DFT results

Calculations on MgTe (F-43m) with revPBE+D3(BJ) yield a volume of the conventional unit cell (Z = 4) of 258.3 Å³.
Calculations on CaCoSi (P4/nmm) with PET-OMat-S (machine-learned potential) yield a volume of the unit cell (Z = 2) of 118.5 Å³.
Calculations on Ga2AlAs3 (P3m1) with r2SCAN meta-GGA yield a volume of the conventional unit cell of 136.9 Å³ and a number of atoms in the cell of 6.
Calculations on AgCoF6 (P-1) with r2SCAN+U yield a unit cell volume (Z = 1) of 104.8 Å³.
With DFT (PBE), we obtain for L21 Fe2MnSi a unit cell volume of 174.6 Å³ and a number of formula units Z of 4.
Calculations on BaSrGe3 (Cmcm) with r2SCAN meta-GGA yield a cell volume (Z = 4) of 571.1 Å³.
Calculations on SrIn2O4 (C2/m) with rev-vdW-DF2 (remark: doubtful: it relaxed to a cell whose proportions differ from the given one's by over 8%) yield a volume of the conventional unit cell (14 atoms) of 196.1 Å³.
Calculations on Y2HfOs6 (R-3m) with DFT (PBE) yield a cell volume V (hexagonal axes, Z = 6) of 953.6 Å³.
With PET-MAD-S 1.6 (machine-learned potential), we obtain for BaSrSi2N4 (Cmc21) a volume of the unit cell of 465.0 Å³, a number of formula units Z of 4 and a volume per atom of 14.53 Å³.
With r2SCAN+rVV10, we obtain for TlTaOCl4 (C2/m) a volume of the unit cell of 330.1 Å³, a number of atoms in the cell of 14 and a volume per atom of 23.58 Å³.
With r2SCAN+U, we obtain for NaVO(AsO4) (P21/c) a cell volume of 377.3 Å³ and a number of formula units Z of 4.
Calculations on AlB2-type VB2 with r2SCAN meta-GGA yield a volume of the unit cell (Z = 1) of 23.43 Å³ and a volume per atom of 7.810 Å³.
With r2SCAN+rVV10, we obtain for ScTe4 (P4/mcc) a cell volume V of 311.9 Å³, a number of atoms in the cell of 10 and a volume per atom of 31.19 Å³.
Calculations on Pa2FeSb4 (P-4m2) with r2SCAN+rVV10 yield a cell volume (7 atoms) of 172.1 Å³.
Calculations on rock-salt TaC (Fm-3m) with DFT (PBEsol) yield a cell volume of 87.63 Å³ and a number of formula units Z of 4.
Calculations on CrFe2Ni5 (I4/mmm) with DFT (PBEsol) (remark: doubtful) yield a conventional cell volume (Z = 2) of 171.9 Å³.